Within r2SCAN+rVV10, half-Heusler GdPdBi (for T = 300 K) is found to have an ω at 50% κph accumulation (100 nm grains) of 67 cm^-1 and an ω at 90% κph accumulation (100 nm grains) of 115 cm^-1.
Within r²SCAN, Pd5Au4Bi (space group P4/mmm) (remark: elastically unstable) is found to have a C11 of 151 GPa, a C12 of 156 GPa, a C13 of 130 GPa, a C33 of 198 GPa, a C44 of 58.7 GPa and a C66 of 74.1 GPa.
C22H12N2O2S (space group P-1) (at 2 GPa) was studied in r2SCAN+D3(BJ), where its calculated minimum direct band gap equals 0.821 eV.
Within r²SCAN, BaMg2Al2N4 (space group Cm, #8) is found to have a C46 of 2.0 GPa.
The N vacancy in Hf2N2Se (space group P63/mmc, #194) (optimal growth conditions for forming the defect) was studied in r2SCAN with HSE06 band edges (remark: further charges may be stable), where its formation energy at the VBM for charge state +3 equals -1.22 eV, its formation energy at the VBM for charge state +2 equals -1.02 eV, its formation energy at the VBM for charge state +1 equals -0.62 eV and its formation energy at the VBM for charge state 0 equals 0.83 eV.
SrHfBi3 (space group Pbcm, #57) was studied in r2SCAN+rVV10, where its mean Bader atomic volume of strontium equals 21.0 Å^3, its mean Bader atomic volume of hafnium equals 17.2 Å^3 and its mean Bader atomic volume of bismuth equals 39.4 Å^3.
Within r²SCAN, SmMnSi (space group P4/nmm, #129) is found to have a plasma energy of 0.68 eV, a vF,rms of 1.32 ×10⁵ m/s, a product of resistivity and mean free path of 153 ×10⁻¹⁶ Ω m², a lowest Drude plasma frequency of 0.65 eV, a largest principal plasma frequency of 0.73 eV and a resistivity × MFP along the best axis of 138 ×10⁻¹⁶ Ω m².
CaSn2Te3 (space group Immm) was studied in r2SCAN+rVV10, where its pressure coefficient of the band gap dE_g/dP equals -53.5 meV/GPa, its calculated band gap volume deformation potential equals 2.40 eV, its calculated hydrostatic deformation potential of the lowest direct gap (dE/d ln V) equals 2.50 eV and its hydrostatic bulk modulus equals 44.9 GPa.